Simulation summary

* rhombohedral Cs₂Na₂HgSb₂ [R-3m, rhombohedral], using the Cs₂Na₂HgAs₂ cell parameters: BLYP+D3(BJ) computed E_g 0.96 eV
* triclinic C₆H₅NO₇PbS [P-1, triclinic]: HSE06 computed E_g 2.89 eV